First-principles data

W3TaS2Se4Te2 [No. 156] was studied in rev-vdW-DF2, where its conventional cell volume (Z = 2) equals 513.3 Å³ and its volume per atom equals 21.39 Å³.
Within SevenNet-0 (machine-learned potential), CrRu3 [No. 194] is found to have a unit-cell volume of 108.2 Å³, a number of formula units Z of 2 and a volume per atom of 13.53 Å³.
Within PET-OMat-S (machine-learned potential), NaGdSe2 [No. 166] is found to have a unit-cell volume (hexagonal axes) of 319.2 Å³ and a number of atoms in the cell of 12.
AgAl [P21/m] was studied in DFT-PBEsol, where its unit cell volume equals 132.6 Å³ and its number of atoms in the cell equals 8.
Within vdW-DF2, FeAlF5 [No. 71] is found to have a volume of the unit cell (14 atoms) of 177.6 Å³.
Within DFT-r2SCAN, RuPd3Ni2 [No. 10] is found to have a unit cell volume of 79.66 Å³ and a number of formula units Z of 1.
Within DFT-r2SCAN, SnGeS4 [No. 82] is found to have a volume of the conventional unit cell (12 atoms) of 318.4 Å³.
Sc2HfP2 [No. 71] was studied in MACE-MPA-0 (machine-learned potential), where its volume of the unit cell (Z = 2) equals 200.9 Å³.
TlAsO2 [No. 40] was studied in DFT-r2SCAN, where its unit cell volume (Z = 4) equals 338.6 Å³.
ZrPd2Pt [No. 63] was studied in DFT-r2SCAN, where its unit cell volume (Z = 4) equals 258.9 Å³.
Within r²SCAN+rVV10, LiSnBr3 [No. 161] is found to have a cell volume (hexagonal axes, Z = 6) of 862.5 Å³.
Ti3InO [No. 63] was studied in DFT-r2SCAN, where its cell volume (Z = 4) equals 297.4 Å³ and its volume per atom equals 14.87 Å³.
Within DFT-r2SCAN, La16Ti15ReGe16 [No. 121] is found to have a cell volume of 2266 Å³, a number of atoms in the cell of 96 and a volume per atom of 23.60 Å³.
Within PET-MAD-S 1.6 (machine-learned potential), InGaZnO4 [No. 160] is found to have a unit cell volume (hexagonal axes, Z = 3) of 244.3 Å³ and a volume per atom of 11.63 Å³.
Within vdW-DF-cx, TaTi3Au2 [No. 38] is found to have a unit cell volume of 201.2 Å³ and a number of formula units Z of 2.
C4H5N3O5 [No. 2] was studied in rVV10, where its unit cell volume equals 322.3 Å³ and its number of formula units Z equals 2.
InGaNSb [No. 25] was studied in PBE+D3(BJ), where its cell volume V equals 85.20 Å³ and its number of atoms in the cell equals 4.
SrSe2 [No. 15] was studied in DFT-r2SCAN, where its cell volume (Z = 4) equals 352.5 Å³.
U2O3 [P-3m1] was studied in r²SCAN+U, where its conventional cell volume equals 77.95 Å³ and its number of formula units Z equals 1.
KBrF [No. 139] was studied in PET-MAD-S 1.6+D3(BJ) (machine-learned potential), where its volume of the conventional unit cell (12 atoms) equals 280.6 Å³ and its volume per atom equals 23.38 Å³.
Within DFT-PBEsol, SiGe [No. 186] is found to have a unit cell volume of 169.8 Å³ and a number of formula units Z of 4.
Ti4CoBi2 [No. 140] was studied in DFT-r2SCAN, where its cell volume V equals 542.6 Å³, its number of atoms in the cell equals 28 and its volume per atom equals 19.38 Å³.
Within DFT-PBE, Li2MgTl [No. 225] is found to have a unit cell volume (16 atoms) of 311.4 Å³.
Ti2GaC [No. 160] was studied in DFT-HSE06, where its cell volume (hexagonal axes) equals 162.2 Å³, its number of atoms in the cell equals 12 and its volume per atom equals 13.52 Å³.